{"formula": "monoclinic Pd5B2 (201)/bcc Li (110) interface", "xc": "r2SCAN+rVV10", "work of separation W_sep [J/m2]": 2.67, "shortest interatomic distance across the interface [Å]": 2.36, "contact potential V_c [eV]": 1.59}
{"formula": "C15H15FN2O2", "sg": "No. 2", "xc": "r2SCAN+rVV10", "hole effective mass at 10° from [110] [m_e]": 9.1, "effective mass of holes in the [1−10] direction [m_e]": 17}
{"formula": "Cd2MgSSe2", "sg": "No. 36", "xc": "PET-OMat-S+D3(BJ) (machine-learned potential)", "ΔE_f [eV/atom]": -0.84}
{"formula": "PdRhMo", "sg": "No. 107", "xc": "r2SCAN", "absorption cross section per unit volume of a small sphere in water from 400 to 700 nm [μm²/μm³]": 9.0, "absorption cross section per unit volume of a small sphere in water from 700 to 1350 nm [μm²/μm³]": 2.4}
{"formula": "InZn2Sc3", "sg": "No. 123", "xc": "PET-OMat-S (machine-learned potential)", "softest optical mode frequency at q = 0 (negative if unstable) [1/cm]": 85.47}
{"formula": "C15H12MoN2O6", "sg": "No. 2", "xc": "r2SCAN+rVV10", "ΔE_f [eV/atom]": -0.35}
{"formula": "ZnCu3Pt", "sg": "No. 12", "xc": "r2SCAN", "DOS at E_F with SOC [per eV per atom]": 0.32, "E_coh (SOC) [eV/atom]": 3.85}
{"formula": "Al2PdHf", "sg": "No. 63", "xc": "r2SCAN", "CIELAB lightness L*": 79, "CIELAB a*": -1, "color parameter b*": 5, "C*": 5}
{"formula": "Ag4CaBa", "sg": "No. 191", "xc": "r2SCAN", "ρ × λ (worst axis) [×10⁻¹⁶ Ω m²]": 41.8}
{"formula": "Nb4GeC2Sb", "sg": "No. 187", "xc": "PBEsol", "density of states within about 0.2 eV of the Fermi energy [states/eV per atom]": 0.518, "isotropic shear modulus μ (Hill approximation) [GPa]": 91.16, "VRH-averaged elastic modulus E [GPa]": 236.7, "elastic constant C11 [GPa]": 289.6, "elastic constant C12 [GPa]": 130.7, "elastic constant C13 [GPa]": 160.3}
{"formula": "LaCa2SbO6", "sg": "No. 7", "xc": "r2SCAN", "remark": "signs depend on the cell's orientation", "piezoelectric stress constant (e31) [C/m2]": -0.21, "piezoelectric stress constant (e32) [C/m2]": 0.22, "piezoelectric stress constant (e33) [C/m2]": 0.05, "piezoelectric stress constant (e35) [C/m2]": 0.25}
{"formula": "Al2Ga4P5Sb", "sg": "No. 156", "xc": "r2SCAN", "ρ [g/cm³]": 3.886, "average nearest-neighbour interatomic distance [Å]": 2.390, "unit-cell edge length a [Å]": 3.926, "lattice constant c [Å]": 19.52, "mean P-site bond distance (CN = 4) [Å]": 2.388}
{"formula": "Pt2NiCoLa8", "sg": "No. 10", "xc": "r2SCAN", "Ni NQCC (absolute value) [MHz]": 17.1, "position of the highest-frequency peak in the nickel NQR spectrum [MHz]": 9.18}
{"formula": "Na3GdMn3O15As3", "sg": "No. 176", "xc": "r2SCAN+U", "total magnetic moment per atom [μ_B/atom]": 0.76}
{"formula": "LiVO5Te", "sg": "No. 19", "case": "Va_V", "xc": "r2SCAN with HSE06 band edges", "emission FWHM at room temperature for electron capture in charge state -2 [eV]": 0.72}
{"formula": "CeLiNaS3", "sg": "No. 11", "xc": "r2SCAN", "m_e* (DOS) [m_e]": 28, "effective conduction band density of states (300 K) [cm^-3]": 3.7e+21, "spacing of the two lowest CBs [eV]": 0.00, "hole mass [m_e]": 1.8, "density of states effective mass of holes [m_e]": 4.9, "300 K effective density of valence-band states N_V [cm^-3]": 2.7e+20}